1. K2SF4Cl2 [I4/m, #87]: HSE06 unit cell volume (Z = 2) 397.9 Å³, volume per atom 22.10 Å³
2. NbZn2Ga [P4/mmm, #123]: r2SCAN unit cell volume 59.88 Å³, number of formula units Z 1
3. GaB2 [P6/mmm, #191]: r2SCAN+rVV10 unit cell volume 27.90 Å³, number of atoms in the cell 3
4. PbSi5N8 [R-3m, #166]: GFN1-xTB (tight binding) unit-cell volume (hexagonal axes, Z = 3) 409.6 Å³
5. B3NPAs [P3m1, #156]: PBE volume of the unit cell (12 atoms) 126.7 Å³, volume per atom 10.56 Å³
6. In2AlPSb2 [P3m1, #156]: PBEsol+D3(BJ) volume of the conventional unit cell 170.6 Å³, number of formula units Z 1
7. MoW3O8 [P-6m2, #187]: PBE+D3(BJ) unit cell volume (12 atoms) 138.7 Å³
8. Sr2MnBi2 [P-6m2, #187]: r2SCAN unit-cell volume 174.1 Å³, number of formula units Z 1